Computed values

Crystal, Symmetry, System, Functional, Remark, Result
Ag2HgSnSe3S, "Cm, #8", -, r2SCAN + SOC, "The undoped crystal's own electrons and holes change the coefficient by 10 μV/K or more up to 10¹⁸ per cm³ at 300 K, up to 10¹⁹ at 600 K and up to 10²⁰ at 900 K, and the second set's often at heavier doping and lower temperature too. Those values, of which some even have their sign reversed, hang on the gap, and on giving electrons and holes the same relaxation time. r2SCAN usually makes a gap too narrow. HSE06 gives these bands a gap of 0.57 eV", intrinsic carrier conc. (T = 300 K) 3e+17 per cm³; intrinsic carrier conc. (T = 600 K) 3.3e+18 per cm³; intrinsic carrier conc. (T = 900 K) 1.1e+19 per cm³
MnCrF5, "C2/c, #15", -, r2SCAN+U, -, shear modulus G 35 GPa; E 87 GPa
Cs2GaH3P4O14, P21/c, -, r²SCAN, -, shear modulus G 17.2 GPa; E 43.4 GPa; Poisson's ratio 0.26; mass per unit volume 3.36 g/cm3; bulk modulus B 28.8 GPa; universal anisotropy index A^U 0.84
RbTlZn2Sb2(11-20) surface, "P-3m1, #164", 6.8 Å thin film, r²SCAN, -, surface energy σ 0.43 J m⁻²